Computed values

YInSe₂ in R3̄m, temperature: 300
functional: Boltzmann equation in PET-MAD, on a structure that the potential relaxed and DFT didn't
average phonon broadening relative to mode frequency at room temperature from the BTE with a machine-learning force field: 14.70 %

CsLi₂I₃ in Pnma, temperature: 300
functional: Boltzmann equation in PET-MAD, on a structure that the potential relaxed and DFT didn't
average phonon broadening relative to mode frequency at room temperature from the BTE with a machine-learning force field: 15.97 %